Simulation summary

- NaZr2AsTe2 (space group R-3m): r2SCAN+rVV10 electric field gradient Vzz at Te -0.15 ×10²¹ V/m², EFG asymmetry parameter η at the Te site 0.00
- NbHBr6 (space group P-1): r2SCAN+rVV10 electric field gradient Vzz at Nb 11.6 ×10²¹ V/m², EFG asymmetry parameter η at the Nb site 0.05, unsigned quadrupole coupling constant (QCC) of Nb 90.1 MHz, highest pure quadrupole resonance frequency of niobium 15.0 MHz, electric field gradient Vzz at H 0.52 ×10²¹ V/m², EFG asymmetry parameter η at the H site 0.23
- Ir2RuV (space group Ama2): r2SCAN electric field gradient Vzz at V -1.84 ×10²¹ V/m², EFG asymmetry parameter η at the V site 0.28, unsigned quadrupole coupling constant (QCC) of V 2.31 MHz, highest pure quadrupole resonance frequency of vanadium 0.492 MHz, electric field gradient Vzz at Ru -2.58 ×10²¹ V/m²
- MoN2 (space group P63/mmc): r2SCAN electric field gradient Vzz at Mo -9.52 ×10²¹ V/m², EFG asymmetry parameter η at the Mo site 0.00, unsigned quadrupole coupling constant (QCC) of Mo 5.07 MHz, highest pure quadrupole resonance frequency of molybdenum 1.52 MHz, electric field gradient Vzz at N 6.72 ×10²¹ V/m², EFG asymmetry parameter η at the N site 0.00